rev-vdW-DF2 run on Bi₂O₂(C₄O₄) in C2/m finished: volume of the unit cell (24 atoms) = 337.4 Å³
r2SCAN run on NiAgCu₂ in P3m1 finished: cell volume (Z = 1) = 51.00 Å³
mBEEF run on Cd₂SnSiP₄ in I-4 finished: cell volume V = 373.6 Å³, number of formula units Z = 2
r2SCAN+rVV10 run on Fe₂Se₃S in Pc finished: volume of the conventional unit cell = 186.5 Å³, number of atoms in the cell = 12, volume per atom = 15.54 Å³
LDA run on orthorhombic ZnSiN₂ in Pna2₁ finished: volume of the conventional unit cell = 160.8 Å³, number of formula units Z = 4
r2SCAN run on β′-MgAg finished: unit cell volume (2 atoms) = 35.92 Å³
PBEsol run on TaMo4 in R-3m finished: conventional cell volume (hexagonal axes) = 243.0 Å³, number of formula units Z = 3
LDA run on MgHgPb₂As₃P in P1 finished: unit cell volume = 225.7 Å³, number of formula units Z = 1
MACE-MPA-0+D3(BJ) (machine-learned potential) run on zircon-type LuPO₄ finished: volume of the conventional unit cell (Z = 4) = 274.2 Å³
r2SCAN run on Li₇Si₂ in P6/mmm finished: unit-cell volume = 133.3 Å³, number of atoms in the cell = 9
r2SCAN run on RhPt₅Sn₂ in I4mm finished: unit cell volume (Z = 6) = 771.4 Å³, volume per atom = 16.07 Å³
rMS-RPBEl run on Zr₂Ti₂PdAu in I-4m2 finished: conventional cell volume = 447.9 Å³, number of atoms in the cell = 24
rev-vdW-DF2 run on MgSiN₂ in P-6m2 finished: conventional cell volume (Z = 1) = 53.03 Å³
r2SCAN run on K₄NbB₃N₆ in Im-3m finished: cell volume V = 383.3 Å³, number of atoms in the cell = 28, volume per atom = 13.69 Å³
r2SCANh run on Zn2(AsO4)(OH) in Pnnm finished: unit cell volume = 425.2 Å³, number of atoms in the cell = 36
PET-OMat-S (machine-learned potential) run on TaPt₂Cu in Pmmm finished: volume of the unit cell = 60.64 Å³, number of formula units Z = 1, volume per atom = 15.16 Å³
r2SCAN run on AcAg2BS4 in I222 finished: unit cell volume = 322.6 Å³, number of atoms in the cell = 16
PET-OMat-S (machine-learned potential) run on ScTiNi in Pnma finished: unit cell volume = 202.6 Å³, number of atoms in the cell = 12
PBE+D3 run on sphalerite-type CdSe finished: volume of the conventional unit cell = 230.7 Å³, number of atoms in the cell = 8, volume per atom = 28.83 Å³
PBEsol run on NaBaAgHfS₄ in P-42c finished: conventional cell volume (Z = 2) = 399.1 Å³
r2SCAN run on Gd₃Cu₂AgO₆ in C2/m finished: cell volume (24 atoms) = 394.1 Å³, volume per atom = 16.42 Å³
MACE-MPA-0 (machine-learned potential) run on Al2Zr2O7 in C2/m finished: unit cell volume = 288.0 Å³, number of formula units Z = 2, volume per atom = 13.09 Å³
r2SCAN run on HgInAs in C2/m finished: cell volume V (12 atoms) = 291.1 Å³, volume per atom = 24.26 Å³
PET-OMAD-S (machine-learned potential) run on TaTiMoP₃ in R3 finished: volume of the unit cell (hexagonal axes, Z = 3) = 266.1 Å³, volume per atom = 14.78 Å³